DFT results

We ran r2SCAN meta-GGA on orthorhombic ErPO4 [Cmcm, no. 63] and found that its cell volume (24 atoms) is 312.7 Å³.